r²SCAN + SOC run on ZnHfF6 (Fm-3m), conduction-band electrons finished: 900 K Seebeck coefficient when doped to 1e+18 carriers per cubic centimeter = -570 μV/K, 900 K Seebeck coefficient when doped to 1e+19 carriers per cubic centimeter = -373 μV/K, 900 K Seebeck coefficient when doped to 1e+20 carriers per cubic centimeter = -187 μV/K, 900 K Seebeck coefficient when doped to 1e+21 carriers per cubic centimeter = -52 μV/K
HSE06 + SOC run on SrSe2 (I4/mcm), conduction-band electrons finished: 900 K Seebeck coefficient when doped to 1e+18 carriers per cubic centimeter = -741 μV/K, 900 K Seebeck coefficient when doped to 1e+19 carriers per cubic centimeter = -543 μV/K, 900 K Seebeck coefficient when doped to 1e+20 carriers per cubic centimeter = -347 μV/K, 900 K Seebeck coefficient when doped to 1e+21 carriers per cubic centimeter = -171 μV/K
HSE06 + SOC run on Sc2SiO4(CO3) (P-1), valence-band holes (remark: The holes are so heavy that they may hop rather than move in bands, which the calculation assumes) finished: 900 K Seebeck coefficient when doped to 1e+18 carriers per cubic centimeter = 802 μV/K, 900 K Seebeck coefficient when doped to 1e+19 carriers per cubic centimeter = 604 μV/K, 900 K Seebeck coefficient when doped to 1e+20 carriers per cubic centimeter = 405 μV/K, 900 K Seebeck coefficient when doped to 1e+21 carriers per cubic centimeter = 204 μV/K
HSE06 + SOC run on KNaS (Pnma), electrons finished: 900 K Seebeck coefficient when doped to 1e+18 carriers per cubic centimeter = -484 μV/K, 900 K Seebeck coefficient when doped to 1e+19 carriers per cubic centimeter = -289 μV/K, 900 K Seebeck coefficient when doped to 1e+20 carriers per cubic centimeter = -119 μV/K
HSE06 + SOC run on K3YF6 (P21/c), holes (remark: The holes are so heavy that they may hop rather than move in bands, which the calculation assumes) finished: 900 K Seebeck coefficient when doped to 1e+18 carriers per cubic centimeter = 914 μV/K, 900 K Seebeck coefficient when doped to 1e+19 carriers per cubic centimeter = 716 μV/K, 900 K Seebeck coefficient when doped to 1e+20 carriers per cubic centimeter = 517 μV/K, 900 K Seebeck coefficient when doped to 1e+21 carriers per cubic centimeter = 320 μV/K
r²SCAN + SOC run on CdI2-type ZrTe2, conduction-band electrons (remark: The undoped crystal's own electrons and holes change the coefficient by 10 μV/K or more up to 10²¹ per cm³ at 300 K, up to 10²¹ at 600 K and up to 10²¹ at 900 K, and the second set's often at heavier doping and lower temperature too. Those values hang on the overlap, and on giving electrons and holes the same relaxation time. r2SCAN can close a real gap. HSE06 gives these bands no gap) finished: 900 K Seebeck coefficient when doped to 1e+18 carriers per cubic centimeter = -35 μV/K, 900 K Seebeck coefficient when doped to 1e+19 carriers per cubic centimeter = -35 μV/K, 900 K Seebeck coefficient when doped to 1e+20 carriers per cubic centimeter = -38 μV/K, 900 K Seebeck coefficient when doped to 1e+21 carriers per cubic centimeter = -51 μV/K
HSE06 + SOC run on Cu2HgSiTe3Se (Cm), electrons finished: 900 K Seebeck coefficient when doped to 1e+18 carriers per cubic centimeter = -343 μV/K, 900 K Seebeck coefficient when doped to 1e+19 carriers per cubic centimeter = -269 μV/K, 900 K Seebeck coefficient when doped to 1e+20 carriers per cubic centimeter = -126 μV/K
HSE06 + SOC run on CdIn4As4S (R3m), electrons finished: 900 K Seebeck coefficient when doped to 1e+18 carriers per cubic centimeter = -218 μV/K, 900 K Seebeck coefficient when doped to 1e+19 carriers per cubic centimeter = -116 μV/K
HSE06 + SOC run on Ca2MgTeO6 (P21/c), valence-band holes finished: 900 K Seebeck coefficient when doped to 1e+18 carriers per cubic centimeter = 880 μV/K, 900 K Seebeck coefficient when doped to 1e+19 carriers per cubic centimeter = 682 μV/K, 900 K Seebeck coefficient when doped to 1e+20 carriers per cubic centimeter = 483 μV/K, 900 K Seebeck coefficient when doped to 1e+21 carriers per cubic centimeter = 287 μV/K
HSE06 + SOC run on LiPN2 (I-42d), valence-band holes finished: 900 K Seebeck coefficient when doped to 1e+18 carriers per cubic centimeter = 816 μV/K, 900 K Seebeck coefficient when doped to 1e+19 carriers per cubic centimeter = 618 μV/K, 900 K Seebeck coefficient when doped to 1e+20 carriers per cubic centimeter = 421 μV/K, 900 K Seebeck coefficient when doped to 1e+21 carriers per cubic centimeter = 232 μV/K
r²SCAN + SOC run on TeO2 (P-1), electrons finished: 900 K Seebeck coefficient when doped to 1e+18 carriers per cubic centimeter = -728 μV/K, 900 K Seebeck coefficient when doped to 1e+19 carriers per cubic centimeter = -530 μV/K, 900 K Seebeck coefficient when doped to 1e+20 carriers per cubic centimeter = -334 μV/K, 900 K Seebeck coefficient when doped to 1e+21 carriers per cubic centimeter = -150 μV/K
HSE06 + SOC run on MgCd7Te8 (F-43m), valence-band holes finished: 900 K Seebeck coefficient when doped to 1e+18 carriers per cubic centimeter = 624 μV/K, 900 K Seebeck coefficient when doped to 1e+19 carriers per cubic centimeter = 426 μV/K, 900 K Seebeck coefficient when doped to 1e+20 carriers per cubic centimeter = 235 μV/K, 900 K Seebeck coefficient when doped to 1e+21 carriers per cubic centimeter = 83 μV/K
r²SCAN + SOC run on LaAgTiO4 (P4/nmm), conduction-band electrons finished: 900 K Seebeck coefficient when doped to 1e+18 carriers per cubic centimeter = -595 μV/K, 900 K Seebeck coefficient when doped to 1e+19 carriers per cubic centimeter = -397 μV/K, 900 K Seebeck coefficient when doped to 1e+20 carriers per cubic centimeter = -204 μV/K
HSE06 + SOC run on BaAu2Se2 (I41/amd), conduction-band electrons finished: 900 K Seebeck coefficient when doped to 1e+18 carriers per cubic centimeter = -593 μV/K, 900 K Seebeck coefficient when doped to 1e+19 carriers per cubic centimeter = -395 μV/K, 900 K Seebeck coefficient when doped to 1e+20 carriers per cubic centimeter = -206 μV/K, 900 K Seebeck coefficient when doped to 1e+21 carriers per cubic centimeter = -71 μV/K
HSE06 + SOC run on layered hexagonal MgMoN2, valence-band holes finished: 900 K Seebeck coefficient when doped to 1e+18 carriers per cubic centimeter = 540 μV/K, 900 K Seebeck coefficient when doped to 1e+19 carriers per cubic centimeter = 347 μV/K, 900 K Seebeck coefficient when doped to 1e+20 carriers per cubic centimeter = 163 μV/K
HSE06 + SOC run on Sr3Ga3N5 (P-1), valence-band holes finished: 900 K Seebeck coefficient when doped to 1e+18 carriers per cubic centimeter = 744 μV/K, 900 K Seebeck coefficient when doped to 1e+19 carriers per cubic centimeter = 546 μV/K, 900 K Seebeck coefficient when doped to 1e+20 carriers per cubic centimeter = 349 μV/K, 900 K Seebeck coefficient when doped to 1e+21 carriers per cubic centimeter = 164 μV/K
HSE06 + SOC run on Li3AuO3 (P42/mnm), conduction-band electrons finished: 900 K Seebeck coefficient when doped to 1e+18 carriers per cubic centimeter = -775 μV/K, 900 K Seebeck coefficient when doped to 1e+19 carriers per cubic centimeter = -577 μV/K, 900 K Seebeck coefficient when doped to 1e+20 carriers per cubic centimeter = -379 μV/K, 900 K Seebeck coefficient when doped to 1e+21 carriers per cubic centimeter = -186 μV/K
r²SCAN + SOC run on Na4TeO5 (P-1), valence-band holes (remark: The holes are so heavy that they may hop rather than move in bands, which the calculation assumes) finished: 900 K Seebeck coefficient when doped to 1e+18 carriers per cubic centimeter = 880 μV/K, 900 K Seebeck coefficient when doped to 1e+19 carriers per cubic centimeter = 682 μV/K, 900 K Seebeck coefficient when doped to 1e+20 carriers per cubic centimeter = 484 μV/K, 900 K Seebeck coefficient when doped to 1e+21 carriers per cubic centimeter = 284 μV/K
r²SCAN + SOC run on Y2AlF9 (P-3m1), valence-band holes (remark: The holes are so heavy that they may hop rather than move in bands, which the calculation assumes) finished: 900 K Seebeck coefficient when doped to 1e+18 carriers per cubic centimeter = 893 μV/K, 900 K Seebeck coefficient when doped to 1e+19 carriers per cubic centimeter = 695 μV/K, 900 K Seebeck coefficient when doped to 1e+20 carriers per cubic centimeter = 496 μV/K, 900 K Seebeck coefficient when doped to 1e+21 carriers per cubic centimeter = 298 μV/K
HSE06 + SOC run on Ca2NCl (R-3m), valence-band holes (remark: The holes are so heavy that they may hop rather than move in bands, which the calculation assumes) finished: 900 K Seebeck coefficient when doped to 1e+18 carriers per cubic centimeter = 931 μV/K, 900 K Seebeck coefficient when doped to 1e+19 carriers per cubic centimeter = 732 μV/K, 900 K Seebeck coefficient when doped to 1e+20 carriers per cubic centimeter = 534 μV/K, 900 K Seebeck coefficient when doped to 1e+21 carriers per cubic centimeter = 335 μV/K
HSE06 + SOC run on 3R-MoTe2 (R3m), conduction-band electrons finished: 900 K Seebeck coefficient when doped to 1e+18 carriers per cubic centimeter = -699 μV/K, 900 K Seebeck coefficient when doped to 1e+19 carriers per cubic centimeter = -554 μV/K, 900 K Seebeck coefficient when doped to 1e+20 carriers per cubic centimeter = -358 μV/K, 900 K Seebeck coefficient when doped to 1e+21 carriers per cubic centimeter = -172 μV/K
r²SCAN + SOC run on ferroelectric CsH2PO4, valence-band holes (remark: The holes are so heavy that they may hop rather than move in bands, which the calculation assumes) finished: 900 K Seebeck coefficient when doped to 1e+18 carriers per cubic centimeter = 817 μV/K, 900 K Seebeck coefficient when doped to 1e+19 carriers per cubic centimeter = 618 μV/K, 900 K Seebeck coefficient when doped to 1e+20 carriers per cubic centimeter = 420 μV/K, 900 K Seebeck coefficient when doped to 1e+21 carriers per cubic centimeter = 218 μV/K
r²SCAN + SOC run on Ag2HgGeTe4 (I-4), conduction-band electrons (remark: The undoped crystal's own electrons and holes change the coefficient by 10 μV/K or more up to 10¹⁸ per cm³ at 300 K, up to 10¹⁹ at 600 K and up to 10²⁰ at 900 K, and the second set's often at heavier doping and lower temperature too. Those values hang on the gap, and on giving electrons and holes the same relaxation time. r2SCAN usually makes a gap too narrow. HSE06 gives these bands a gap of 0.33 eV) finished: 900 K Seebeck coefficient when doped to 1e+18 carriers per cubic centimeter = -54 μV/K, 900 K Seebeck coefficient when doped to 1e+19 carriers per cubic centimeter = -96 μV/K, 900 K Seebeck coefficient when doped to 1e+20 carriers per cubic centimeter = -160 μV/K
r²SCAN + SOC run on Sr2Al2O5 (Ima2), valence-band holes finished: 900 K Seebeck coefficient when doped to 1e+18 carriers per cubic centimeter = 707 μV/K, 900 K Seebeck coefficient when doped to 1e+19 carriers per cubic centimeter = 509 μV/K, 900 K Seebeck coefficient when doped to 1e+20 carriers per cubic centimeter = 311 μV/K, 900 K Seebeck coefficient when doped to 1e+21 carriers per cubic centimeter = 128 μV/K
HSE06 + SOC run on K3(B12H12)Br (R-3m), conduction-band electrons finished: 900 K Seebeck coefficient when doped to 1e+18 carriers per cubic centimeter = -532 μV/K, 900 K Seebeck coefficient when doped to 1e+19 carriers per cubic centimeter = -336 μV/K, 900 K Seebeck coefficient when doped to 1e+20 carriers per cubic centimeter = -154 μV/K
HSE06 + SOC run on SiP2O7 (P21/c), electrons finished: 900 K Seebeck coefficient when doped to 1e+18 carriers per cubic centimeter = -546 μV/K, 900 K Seebeck coefficient when doped to 1e+19 carriers per cubic centimeter = -350 μV/K, 900 K Seebeck coefficient when doped to 1e+20 carriers per cubic centimeter = -166 μV/K
HSE06 + SOC run on LiP (P21/c), valence-band holes finished: 900 K Seebeck coefficient when doped to 1e+18 carriers per cubic centimeter = 685 μV/K, 900 K Seebeck coefficient when doped to 1e+19 carriers per cubic centimeter = 487 μV/K, 900 K Seebeck coefficient when doped to 1e+20 carriers per cubic centimeter = 292 μV/K, 900 K Seebeck coefficient when doped to 1e+21 carriers per cubic centimeter = 118 μV/K
HSE06 + SOC run on TlSb4F13 (I-4), electrons finished: 900 K Seebeck coefficient when doped to 1e+18 carriers per cubic centimeter = -729 μV/K, 900 K Seebeck coefficient when doped to 1e+19 carriers per cubic centimeter = -530 μV/K, 900 K Seebeck coefficient when doped to 1e+20 carriers per cubic centimeter = -335 μV/K, 900 K Seebeck coefficient when doped to 1e+21 carriers per cubic centimeter = -155 μV/K
DFT-HSE06 run on Bi7Ta3O18 (C2/m), valence-band holes finished: 900 K Seebeck coefficient when doped to 1e+18 carriers per cubic centimeter = 690 μV/K, 900 K Seebeck coefficient when doped to 1e+19 carriers per cubic centimeter = 491 μV/K, 900 K Seebeck coefficient when doped to 1e+20 carriers per cubic centimeter = 293 μV/K, 900 K Seebeck coefficient when doped to 1e+21 carriers per cubic centimeter = 97 μV/K
HSE06 + SOC run on Tl3BiCl6 (P42/m), conduction-band electrons finished: 900 K Seebeck coefficient when doped to 1e+18 carriers per cubic centimeter = -622 μV/K, 900 K Seebeck coefficient when doped to 1e+19 carriers per cubic centimeter = -424 μV/K, 900 K Seebeck coefficient when doped to 1e+20 carriers per cubic centimeter = -232 μV/K, 900 K Seebeck coefficient when doped to 1e+21 carriers per cubic centimeter = -65 μV/K
r²SCAN + SOC run on PtSi3As2 (P1), valence-band holes (remark: The undoped crystal's own electrons and holes change the coefficient by 10 μV/K or more up to 10¹⁸ per cm³ at 600 K and up to 10¹⁹ at 900 K, and the second set's often at heavier doping and lower temperature too. Those values, of which some even have their sign reversed, hang on the gap, and on giving electrons and holes the same relaxation time. r2SCAN usually makes a gap too narrow. HSE06 gives these bands a gap of 0.76 eV) finished: 900 K Seebeck coefficient when doped to 1e+19 carriers per cubic centimeter = 277 μV/K, 900 K Seebeck coefficient when doped to 1e+20 carriers per cubic centimeter = 286 μV/K, 900 K Seebeck coefficient when doped to 1e+21 carriers per cubic centimeter = 120 μV/K
r²SCAN + SOC run on half-Heusler ScNiSb, conduction-band electrons (remark: The undoped crystal's own electrons and holes change the coefficient by 10 μV/K or more up to 10¹⁸ per cm³ at 300 K, up to 10¹⁹ at 600 K and up to 10²⁰ at 900 K, and the second set's often at heavier doping and lower temperature too. Those values, of which some even have their sign reversed, hang on the gap, and on giving electrons and holes the same relaxation time. HSE06 gives these bands a gap of 0.35 eV) finished: 900 K Seebeck coefficient when doped to 1e+18 carriers per cubic centimeter = 25 μV/K, 900 K Seebeck coefficient when doped to 1e+19 carriers per cubic centimeter = -18 μV/K, 900 K Seebeck coefficient when doped to 1e+20 carriers per cubic centimeter = -250 μV/K, 900 K Seebeck coefficient when doped to 1e+21 carriers per cubic centimeter = -158 μV/K